Calculated properties

Calculations on NiRu2Ga3 [Cmmm] with r2SCAN yield a volume of 13 Å3/atom.
Calculations on Y4SiSe3 [I4/mmm] with PBEsol yield a theoretical band gap Eg of 0.0 eV.